DFT results

Formula & Symmetry & Case & Functional & Remark & Result \\
\hline
C6H7BrN2O3Pb & P21/c & - & r²SCAN+rVV10 & - & closest O–H contact distance 0.97 Å; closest C–H contact distance 1.09 Å; closest C–O contact distance 1.24 Å; closest C–N contact distance 1.33 Å; closest H–Br contact distance 2.35 Å; closest Pb–O contact distance 2.47 Å \\
PrB3O6 & C2/c & at 300 K & DFT (r2SCAN) & - & median group velocity of heat-carrying phonons along the direction of highest thermal conductivity 3.1 km s⁻¹; median phonon scattering time for heat-carrying modes in the direction of best heat conduction 3.2 ps \\
LaBi3 & I4/mmm & La 3d core level, reference: fcc lanthanum, in space group 225 & DFT (r2SCAN) & - & core-electron binding energy shift (ΔCEBE) -0.12 eV; initial-state contribution to the binding energy shift 0.03 eV; screening contribution to ΔEB -0.15 eV \\
V2WAl & P4/mmm & - & DFT (r2SCAN) & - & plasma frequency 2.72 eV; √⟨v_F²⟩ 2.71 ×10⁵ m/s; figure of merit ρ0λ 19.1 ×10⁻¹⁶ Ω m²; smallest principal plasma frequency 1.59 eV; maximum plasma frequency 3.13 eV; best-axis ρλ 14.9 ×10⁻¹⁶ Ω m² \\
YScAg & I4mm & - & DFT (r2SCAN) & - & 4d-projected electron count per Y site in the occupied bands 2.2; normalized first moment of the occupied Y 4d projected density of states about EF -1.27 eV; 3d-projected electron count per Sc site in the occupied bands 1.8; normalized first moment of the occupied Sc 3d projected density of states about EF -1.11 eV; 4d-projected electron count per Ag site in the occupied bands 9.7; normalized first moment of the occupied Ag 4d projected density of states about EF -5.20 eV \\
C16H24N2NiO14S2 & P-1 & - & r²SCAN+rVV10 & - & formation energy per atom -0.51 eV atom⁻¹ \\
Mg10TiSnO8(BO3)4 & C2/m & - & r²SCAN + spin-orbit coupling & - & r2SCAN-calculated gap including spin-orbit effects 3.85 eV \\
Si-I & - & Cr_i–Al_Si complex & hybrid DFT (HSE06) & - & binding energy for Al_Si[−1] + Cr_i[+1] + h⁺ → (Al_Si-Cr_i)[+1] (positive means attraction) 0.90 eV; binding energy for Al_Si[−1] + Cr_i[+1] → (Al_Si-Cr_i)[0] (positive means attraction) 0.63 eV \\
BaNi2Al9 & P6/mmm & - & DFT (r2SCAN) & - & resistivity ρ at 300 K 25.0 micro-ohm cm \\
ordered MoSe1.5S0.5 & P3m1 & at 600 K & r²SCAN+rVV10 & - & median group velocity vg of the heat carriers in the most thermally resistive direction 1.5 km s⁻¹; median τph (heat carriers, lowest-κ direction) 40 ps \\
BiPdS & P213 & - & DFT (r2SCAN) & - & Im ε_inter at ħω = 0.5 eV 67; Im ε_inter at ħω = 0.75 eV 36; Im ε_inter at ħω = 1 eV 21; Im ε_inter at ħω = 1.25 eV 14; Im ε_inter at ħω = 1.5 eV 22; Im ε_inter at ħω = 2 eV 18 \\
Sr2RhPdGa4 & Amm2 & (001) face, top layer Sr, then 2 Ga and Rh and, on the other side, top layer Sr, then 2 Ga and Pd & DFT (r2SCAN) & - & surface energy averaged over both terminations 0.79 J m⁻²; mean surface stress (fxx + fyy)/2 (tension positive) 0.5 N/m \\
TiRu4Al3 & I4/mmm & (001) face, top layer 2 Al, then 2 Ru & DFT (r2SCAN) & - & vacuum work function 3.30 eV \\
SrVO3 & P21/m & (11-1) surface, ending in O over 2 O & r²SCAN+U & - & μ_loc (topmost V atoms) 0.71 μB \\
La2ZnO4 & Pnma & - & DFT (r2SCAN) & - & shear modulus G 38.9 GPa; elastic modulus 103 GPa; transverse contraction ratio 0.32; mass density 5.61 g/cc; bulk modulus 91.4 GPa; universal elastic anisotropy (AU) 0.45 \\
L12 TiIr3 & - & at 2 GPa & HSE12 & without LO-TO splitting & highest Γ-point phonon frequency 211 cm⁻¹ \\